Calculated properties

crystal; space group; functional; result
Cu3SrS2O2; Amm2, no. 38; r2SCAN; "unit cell volume 278.3 Å³; number of atoms in the cell 16"
ZnNbTiHf; P4mm, no. 99; HSE06; "cell volume 72.05 Å³; number of atoms in the cell 4; volume per atom 18.01 Å³"
CaF2; Fm-3m; PBEsol; volume of the unit cell (12 atoms) 159.1 Å³
HfCa2GeO6; P21/c, no. 14; r2SCAN; unit cell volume (20 atoms) 230.4 Å³
Mo2NbB6; R-3m, no. 166; PBE; unit cell volume (hexagonal axes, 27 atoms) 242.2 Å³
A15 IrV3; -; r2SCAN; conventional cell volume (Z = 2) 107.9 Å³
P2Te5; Fdd2; PBEsol; "conventional cell volume 2019 Å³; number of atoms in the cell 56"
Bi3In4Sb; P-43m, no. 215; HSE06; cell volume V (Z = 1) 300.2 Å³